Crystal, Symmetry, Functional, Remark, Top optical phonon [cm-1]
hexagonal Li₅Pt, P-62m, MACE-MPA-0 (machine-learned potential), without LO-TO splitting, 398